Computed values

* Sn3O2F2 (Pnma): r²SCAN+rVV10 electron density of states mass 2.0 m_e, effective density of conduction states at 300 K 7e+19 per cm³, distance to the next conduction band 0.00 eV, hole mass 1.7 m_e, hole density of states mass 3.0 m_e, effective density of valence states at 300 K 1.3e+20 per cm³
* neptunium chloride NpCl4 (I41/amd), (110)-oriented surface, 14.5 Å film: PBEsol mean distance to the nearest neighbour 2.583 Å, distance between the film's outermost nuclei 14.59 Å, shortest distance between two atoms 2.451 Å